DFT results

Q: What does PET-MAD-S 1.6 (machine-learned potential) give for SbNO (I212121)?
A: The volume of the conventional unit cell (12 atoms) is 246.1 Å³ and the volume per atom is 20.51 Å³.

Q: What does DFT (PBEsol) give for PbSi7 (R3m)?
A: The unit cell volume (hexagonal axes) is 527.0 Å³ and the number of atoms in the cell is 24.